DFT results

Ba2Sn5Ge in Amm2 was studied in PET-OMAD-S (machine-learned potential), where its volume of the conventional unit cell equals 475.8 Å³, its number of formula units Z equals 2 and its volume per atom equals 29.74 Å³.

AlZnF5 in C2/c, No. 15 was studied in r²SCAN, where its volume of the conventional unit cell (Z = 4) equals 315.3 Å³.

AgGaSeS in I212121 was studied in PBEsol, where its volume of the conventional unit cell (16 atoms) equals 363.7 Å³.

Within r²SCAN+rVV10, La2Sn2O7 (lanthanum stannate) in P21/c, No. 14 is found to have a volume of the conventional unit cell (Z = 4) of 646.8 Å³.

Within r²SCAN, PdZr2Hf in Cmcm, No. 63 is found to have a volume of the conventional unit cell (16 atoms) of 334.4 Å³.

Within MACE-MPA-0 (machine-learned potential), Ti2ZrHfO8 in C2/m, No. 12 is found to have a volume of the conventional unit cell of 284.2 Å³, a number of formula units Z of 2 and a volume per atom of 11.84 Å³.

Np3Na5O12 in P-62m, No. 189 was studied in r²SCAN+U, where its volume of the conventional unit cell equals 550.0 Å³ and its number of atoms in the cell equals 40.

Within PBEsol, ZnCdRb2Sb2 in P-6m2, No. 187 is found to have a volume of the conventional unit cell of 208.8 Å³ and a number of formula units Z of 1.

Within HSE06, GaMg2La3 in P-3m1, No. 164 is found to have a volume of the conventional unit cell of 177.4 Å³, a number of atoms in the cell of 6 and a volume per atom of 29.57 Å³.

Within PET-MAD-S 1.6+D3(BJ) (machine-learned potential), Bi3SbTe6 in Cm is found to have a volume of the conventional unit cell (Z = 2) of 689.8 Å³.

ordered Zr0.75Ti0.25N in R-3m, No. 166 was studied in PBE, where its volume of the conventional unit cell (hexagonal axes, 24 atoms) equals 276.1 Å³.

Within r²SCAN, SrLaZnRuO6 in F-43m is found to have a volume of the conventional unit cell of 490.8 Å³ and a number of formula units Z of 4.

K3CaHP2O8 in C2/m was studied in HSE06+D3, where its volume of the conventional unit cell equals 405.3 Å³ and its number of atoms in the cell equals 30.

L12 FePt3 in Pm-3m was studied in MACE-MPA-0 (machine-learned potential) (remark: not the ground state), where its volume of the conventional unit cell equals 59.81 Å³, its number of formula units Z equals 1 and its volume per atom equals 14.95 Å³.

Within PBE, PdPtRuMn in Pmmm, No. 47 (remark: not the ground state) is found to have a volume of the conventional unit cell (4 atoms) of 57.70 Å³.

HfPSe in Immm was studied in PET-OMat-S (machine-learned potential), where its volume of the conventional unit cell (Z = 4) equals 229.0 Å³.

Within r²SCAN, V2Hg3O6 in P-1, No. 2 is found to have a volume of the conventional unit cell of 173.0 Å³ and a number of atoms in the cell of 11.

Within r²SCAN, Mg6InSn5 in Immm is found to have a volume of the conventional unit cell of 560.4 Å³ and a number of atoms in the cell of 24.

Within rev-vdW-DF2, InS (indium monosulfide) in P63/mmc, No. 194 is found to have a volume of the conventional unit cell of 214.0 Å³, a number of atoms in the cell of 8 and a volume per atom of 26.75 Å³.

Within rSCAN, Al7Ti in Fm-3m, No. 225 is found to have a volume of the conventional unit cell (32 atoms) of 507.4 Å³.

Within r²SCAN, K2LiSb3O9 in Pnn2 is found to have a volume of the conventional unit cell of 855.0 Å³ and a number of formula units Z of 4.

Within r²SCAN+rVV10, MgMnO6H6 in R3, No. 146 is found to have a volume of the conventional unit cell (hexagonal axes) of 307.4 Å³ and a number of atoms in the cell of 42.

Sc4PdGe3O14 in R-3m, No. 166 was studied in r²SCAN, where its volume of the conventional unit cell (hexagonal axes) equals 676.5 Å³ and its number of formula units Z equals 3.

Within HSE06, Ir2B3 in P63/mmc is found to have a volume of the conventional unit cell of 100.2 Å³, a number of formula units Z of 2 and a volume per atom of 10.02 Å³.

KInO4H4 in I-4, No. 82 was studied in r²SCAN, where its volume of the conventional unit cell (20 atoms) equals 295.4 Å³.

Within PBEsol, LiAlNi4Se8 in F-43m is found to have a volume of the conventional unit cell (Z = 4) of 1038 Å³.

Within mBEEF, Ta3Si5C8 in P3m1 is found to have a volume of the conventional unit cell (16 atoms) of 186.4 Å³.

LuNbO4 (lutetium niobate) in C2/m, No. 12 was studied in CHGNet 0.3.0+D3(BJ) (machine-learned potential), where its volume of the conventional unit cell equals 356.5 Å³, its number of formula units Z equals 4 and its volume per atom equals 14.85 Å³.

Within optB86b-vdW, PdSe6Br2 in P-1 is found to have a volume of the conventional unit cell (Z = 1) of 236.1 Å³.

Within PBE, LaAsSe in Pnma is found to have a volume of the conventional unit cell of 309.1 Å³, a number of formula units Z of 4 and a volume per atom of 25.76 Å³.

TiMoSe4 in Cm was studied in HSE06+D3(BJ), where its volume of the conventional unit cell (12 atoms) equals 230.7 Å³ and its volume per atom equals 19.23 Å³.

SrCu2Se2 in P-3m1 was studied in r²SCAN, where its volume of the conventional unit cell (5 atoms) equals 105.2 Å³ and its volume per atom equals 21.04 Å³.